DFT results

Compound  Symmetry  Theory  Remark  Result
Na2U2VS6  C2/m  r2SCAN meta-GGA  -  unit-cell volume 519.2 Å³; number of formula units Z 2
CsKCdSe2  P-4m2  MACE-MPA-0 (machine-learned potential)  -  volume of the unit cell 188.9 Å³; number of formula units Z 1; volume per atom 37.78 Å³
FeInF6  R-3m  r2SCAN meta-GGA  not the ground state  unit cell volume (hexagonal axes) 263.0 Å³; number of formula units Z 3
LaRh2PtB  P4/mmm  rev-vdW-DF2  -  volume of the unit cell 79.34 Å³; number of formula units Z 1
Pb2ZnN2  I4/mmm  PET-OMAD-S (machine-learned potential)  -  volume of the unit cell (10 atoms) 180.4 Å³
Heusler Co2MnSn  -  GGA-PBEsol  -  volume of the conventional unit cell 205.4 Å³; number of formula units Z 4; volume per atom 12.84 Å³
Mg5ZnO6  C2/m  HSE06 hybrid DFT  -  volume of the unit cell 224.4 Å³; number of atoms in the cell 24
tetragonal silicon(IV) sulfide  -  PBE+D3  -  unit cell volume 264.6 Å³; number of atoms in the cell 12
Li6O3(O2)5  Pm  r2SCAN meta-GGA  -  unit cell volume 181.8 Å³; number of atoms in the cell 19; volume per atom 9.570 Å³
NbCo2NiSi5  P3m1  MACE-MPA-0 (machine-learned potential)  -  volume of the unit cell (9 atoms) 125.1 Å³; volume per atom 13.90 Å³
CdMnTe2  Pmmm  CHGNet 0.3.0 (machine-learned potential)  -  conventional cell volume (4 atoms) 108.4 Å³
Fe5Zn  Cmmm  MACE-MPA-0 (machine-learned potential)  -  unit cell volume (Z = 2) 145.6 Å³
Sr2NiNbO6  I4/m  r2SCAN meta-GGA  -  cell volume 239.6 Å³; number of formula units Z 2
CaPt2Ga  R-3m  r2SCAN meta-GGA  -  conventional cell volume (hexagonal axes) 651.2 Å³; number of formula units Z 9; volume per atom 18.09 Å³
AgZnPS4  I-4  r2SCAN meta-GGA  -  cell volume V (Z = 2) 311.5 Å³
Al4TeS5  P1  r2SCAN meta-GGA  -  unit cell volume 233.7 Å³; number of atoms in the cell 10; volume per atom 23.37 Å³
W6Ag  Fmmm  PET-OMAD-S (machine-learned potential)  -  unit cell volume (28 atoms) 443.0 Å³
La6Sn2SbTe3  C2/m  r²SCAN+rVV10  -  cell volume V 835.2 Å³; number of atoms in the cell 24
Ag2NiAu9  C2/m  GGA-PBEsol  -  unit-cell volume (24 atoms) 393.5 Å³; volume per atom 16.40 Å³
LuMgV2O6  P21  r²SCAN+U  -  volume of the conventional unit cell (20 atoms) 205.8 Å³
magnesium aluminium oxide spinel  Fd-3m  PET-MAD-S 1.6 (machine-learned potential)  -  unit-cell volume (Z = 8) 526.9 Å³; volume per atom 9.409 Å³
AgCuIn2Se4  Ama2  GGA-PBEsol  -  volume of the unit cell 846.9 Å³; number of atoms in the cell 32
AgCeCu2  P63/mmc  MACE-MPA-0 (machine-learned potential)  -  unit cell volume (8 atoms) 155.1 Å³
tungsten digermanide  I4/mmm  DFT-LDA  -  conventional cell volume 87.68 Å³; number of atoms in the cell 6
MgCd3Te4  P3m1  B3PW91  -  unit cell volume 281.3 Å³; number of formula units Z 1; volume per atom 35.16 Å³
C12H9NOS2  P21/c  r²SCAN+rVV10  -  unit cell volume (Z = 4) 1064 Å³
Zr2SbP  P63/mmc  PET-OMAD-S (machine-learned potential)  -  conventional cell volume 164.8 Å³; number of formula units Z 2
Pb3SnO8  Immm  r2SCAN meta-GGA  -  cell volume V 325.4 Å³; number of formula units Z 2
Sr2HfTaO6  P4/mmm  r2SCAN meta-GGA  -  unit cell volume (10 atoms) 135.3 Å³
PtGaSe  Pca21  r2SCAN meta-GGA  -  cell volume V (12 atoms) 226.3 Å³
Ni2AgPb  I4/mmm  DFT-LDA  -  unit cell volume 114.3 Å³; number of formula units Z 2
Ti3O5(SeO3)  P1  r2SCAN meta-GGA  -  volume of the unit cell (12 atoms) 155.9 Å³; volume per atom 12.99 Å³